Computed values

hexagonal Ru9Al (P-6m2), -1.5% biaxial strain in the (11-20) plane by PBEsol → calculated band gap Eg 0.00 eV
Y4Al3N7 (R3m) by HISS → calculated band gap Eg 1.69 eV